DFT results

ScTiTe2 in P-3m1 by r²SCAN -> unit cell volume (Z = 1) 99.16 Å³
α-mercury sulfide by r2SCAN+rVV10 -> cell volume (6 atoms) 142.9 Å³, volume per atom 23.82 Å³
Cu3NiSe4 in P-43m by r²SCAN -> unit-cell volume (Z = 1) 164.0 Å³
CuMnAs in P4/nmm by GGA-PBEsol (remark: not the ground state) -> unit cell volume 79.87 Å³, number of formula units Z 2
Fe3Co2Ni in P-3m1 by EAM (force field) -> unit-cell volume (Z = 1) 68.54 Å³, volume per atom 11.42 Å³
zinc-blende GaAs in F-43m by r²SCAN -> conventional cell volume (8 atoms) 183.2 Å³
Cu2InScO4 in P2/m by GGA-PBEsol -> unit cell volume 105.5 Å³, number of formula units Z 1, volume per atom 13.19 Å³
V7Ru5 in Cmmm by PET-MAD-S 1.6 (machine-learned potential) -> unit cell volume (24 atoms) 318.9 Å³, volume per atom 13.29 Å³
Cu4Ag2Al9 in C2 by PET-MAD-S 1.6 (machine-learned potential) -> unit cell volume 441.3 Å³, number of formula units Z 2
Cs2NiH4 in I4/mmm by HSE -> unit-cell volume 328.6 Å³, number of atoms in the cell 14
NaSrGa6 in P4/mmm by r2SCAN+D3(BJ) -> volume of the conventional unit cell (8 atoms) 161.3 Å³
Gd2La2ON3 in Pm by GGA-PBEsol -> cell volume V (Z = 1) 128.9 Å³
rocksalt indium monoselenide in Fm-3m by MACE-MPA-0 (machine-learned potential) -> volume of the unit cell (8 atoms) 211.8 Å³, volume per atom 26.48 Å³
aluminum oxyiodide (AlOI) in Pca2_1 by r2SCAN+rVV10 -> unit-cell volume 270.7 Å³, number of formula units Z 4
In2TeS2 in Cmc2_1 by r2SCAN+rVV10 -> volume of the unit cell (20 atoms) 588.6 Å³
MgIn2S4 in Fd-3m by r²SCAN -> unit-cell volume (Z = 8) 1258 Å³
Cr2Tl in I4/mmm by GGA-PBEsol -> unit cell volume (Z = 2) 87.84 Å³
Co2TiO3(TeO3) in P-3 by r2SCAN+U+rVV10 -> unit cell volume 249.4 Å³, number of atoms in the cell 20, volume per atom 12.47 Å³
SbBTe in R-3m by LDA -> unit cell volume (hexagonal axes) 364.5 Å³, number of formula units Z 6, volume per atom 20.25 Å³
tantalum nitride (TaN) in P-62m by GGA-PBEsol -> volume of the conventional unit cell (6 atoms) 67.26 Å³
Mn7V5O16 in P2_1/c by r2SCAN+U -> unit-cell volume 625.5 Å³, number of formula units Z 2, volume per atom 11.17 Å³
CuSn2 in Pnma by PET-MAD-S 1.6 (machine-learned potential) -> unit cell volume 256.6 Å³, number of atoms in the cell 12, volume per atom 21.39 Å³
BaHOBr in Pnma by r2SCAN+rVV10 -> unit-cell volume (16 atoms) 338.5 Å³, volume per atom 21.16 Å³
K3PrTb2O6 in C2/m by r²SCAN -> unit cell volume 404.9 Å³, number of atoms in the cell 24